Computed values

compound	space group	case	method	remark	result
C10H5F4MnO2	P-1, #2	-	r2SCAN+rVV10	-	elastic stiffness C45 0.1 GPa; elastic stiffness C46 0.0 GPa; elastic stiffness C56 -1.5 GPa
Sr2Pd3O8	C2/m	-	hybrid DFT (HSE06)	-	computed min. direct gap 2.67 eV; computed energy gap including spin-orbit interaction 2.60 eV
scandium niobate	I4_1md, #109	(100) face	DFT (r2SCAN)	-	surface energy σ 0.74 J/m²
BaCaSn2O6	Amm2	-	mBJ	-	electron effective mass m* 0.25 m₀
ZnRh2Hf	I4/mmm, #139	at the lattice parameters of TaRh2Zn	DFT (r2SCAN)	-	⟨dNN⟩ 2.680 Å; average distance from the Hf site to its 12 nearest neighbors 2.753 Å
HfZn3	P63/mmc	-	DFT (r2SCAN)	-	formation energy from the elements -0.23 eV per atom
SnPbCd2Rb4	Amm2, #38	-	DFT (r2SCAN)	-	electron effective mass m* 0.55 m₀
rubidium pyroselenite	C222_1, #20	-	HSE06+D3	-	computed electronic band gap 3.49 eV
Cu5Ni4La2	Fmmm, #69	-	DFT (r2SCAN)	-	colour parameter L* 80; a* value 1; colour coordinate b* 3; metric chroma C*ab 3
Ba2OBr2	Ibam, #72	holes	r2SCAN + spin-orbit coupling	-	highest power factor normalised by the relaxation time at 300 K 9.1 ×10¹⁰ W/(m K² s); highest power factor normalised by the relaxation time at 600 K 14 ×10¹⁰ W/(m K² s); highest power factor normalised by the relaxation time at 900 K 14 ×10¹⁰ W/(m K² s)
PtCa3Sr	Cm, #8	-	DFT (r2SCAN)	-	formation energy from the elements -0.48 eV per atom
CuPt2Sr2	Immm, #71	-	PBEsol + spin-orbit coupling	-	Eliashberg coupling constant λ 0.22; partial λ of the lowest three phonon branches relative to λ_tot 41 %; superconducting critical temperature Tc 0.00 K; anisotropic superconducting transition temperature 0.00 K; phonon-enhanced Sommerfeld coefficient 5.3 mJ/(K² mol of formula units); sum of the spin-up and spin-down DOS at the Fermi energy 0.37 per eV per atom
Mo2MgO4	Cm, #8	-	r2SCAN+U	-	hull distance 68 meV/atom; ρ_calc 5.70 g/cm3
IrSrGe2	Cmcm, #63	-	DFT (r2SCAN)	-	ε1 at 633 nm -0.07; imaginary relative permittivity (2nk) at 633 nm 11
BaAl2Si2	Pnma	holes	r2SCAN + spin-orbit coupling	The undoped crystal's own electrons and holes change the coefficient by 10 μV/K or more up to 10²⁰ per cm³ at 300 K, up to 10²⁰ at 600 K and up to 10²¹ at 900 K, and the second set's often at heavier doping and lower temperature too. Those values, of which some even have their sign reversed, hang on the overlap, and on giving electrons and holes the same relaxation time. r2SCAN can close a real gap. HSE06 gives these bands no gap	absolute Seebeck coefficient S(T = 600 K) at doping level N = 1e+18 cm⁻³ -9 uV/K; absolute Seebeck coefficient S(T = 600 K) at doping level N = 1e+19 cm⁻³ -7 uV/K; absolute Seebeck coefficient S(T = 600 K) at doping level N = 1e+20 cm⁻³ 7 uV/K; absolute Seebeck coefficient S(T = 600 K) at doping level N = 1e+21 cm⁻³ 53 uV/K
Ag2Zn2F7	Fd-3m	-	DFT (r2SCAN)	-	⟨q_Bader⟩(Ag) 1.09 e; ⟨q_Bader⟩(Zn) 1.52 e; ⟨q_Bader⟩(F) -0.75 e